Simulation summary

Compound & Space group & Functional & Result \\
\hline
Cd2OTe & P3m1 & PBE & unit-cell volume 101.0 Å³; number of atoms in the cell 4; volume per atom 25.24 Å³ \\
CuSnAs & P63mc & PBEsol & unit-cell volume (Z = 2) 131.4 Å³ \\
Cu7O6 (copper oxide) & P2/m, monoclinic & r2SCAN & unit-cell volume (13 atoms) 142.2 Å³ \\
BaRu2Cd intermetallic & R-3m, rhombohedral & PBEsol & unit-cell volume (hexagonal axes) 304.1 Å³; number of atoms in the cell 12 \\